[r²SCAN] Zr3Ir2 in P-3m1: imaginary part of the dielectric constant due to interband transitions at 3 eV = 11, imaginary part of the dielectric constant due to interband transitions at 5 eV = 16
[r²SCAN shifted to the HSE06 gap] hexagonal NiCN2 in P6_3/mmc: calculated absorption edge offset above Eg = 0.35 eV, direct absorption onset at α = 10 μm⁻¹ = 3.72 eV, linear absorption coefficient (direct transitions, 589 nm) = 0.00 per μm, ideal PCE at 0.5 μm absorber thickness (direct transitions only) = 0.6 %
[HSE06] rhombohedral CeHBr2 in R3m: calculated minimum direct energy gap = 4.21 eV
[r²SCAN] rhombohedral LaLuO3 in R-3: basal-plane hole effective mass = 1.6 m₀, hole effective mass along c = 4.6 m₀
[r²SCAN] tetragonal EuBi2O4Br in P4/mmm: B/G ratio = 1.83, longitudinal sound velocity vL = 3.85 km/s, transverse elastic wave velocity vt = 2.16 km/s, average sound velocity = 2.41 km/s, Debye temperature (ΘD) = 275 K, minimum phonon thermal conductivity = 0.67 W m⁻¹ K⁻¹
[AM05] trigonal Y2HfAs3 in P-3m1, with the lattice vectors of Y2HfP3: calculated energy gap = 0.00 eV
[r²SCAN] orthorhombic Pd3Au2Ge in Cmmm: mean imaginary dielectric constant ε₂ due to interband transitions at wavelengths of 800 to 2500 nm = 36
[r²SCAN] ScNi8 in I4/mmm: average Bader volume of Sc = 9.1 Å^3, average Bader volume of Ni = 11.7 Å^3
[r²SCAN+rVV10] Tl2SrCuCl5 in Cmc21: distance to the convex hull = 43 meV per atom, cohesive energy = 3.55 eV per atom, mass per unit volume = 4.99 g cm⁻³, formation energy with SOC = -1.583 eV per atom
[r²SCAN+U] α-NiMoO4 in C2/m: width of the fully spin-polarized energy window below the VBM = 0.34 eV, E_CBM(opposite spin) − E_CBM = 0.04 eV
[r²SCAN] tetragonal Ti4CoIr3 in I4/mmm: unscreened plasma frequency = 3.77 eV, Fermi velocity vF (rms) = 3.33 ×10⁵ m/s, ρλ = 12.4 ×10⁻¹⁶ Ω m², plasma frequency along the direction where it is lowest = 3.01 eV, highest plasma frequency ωp in any direction = 4.10 eV, ρλ along the most favorable axis = 10.5 ×10⁻¹⁶ Ω m²
[optPBE-vdW] Au2HgSiSTe2Se in Cm: calculated energy gap = 0.43 eV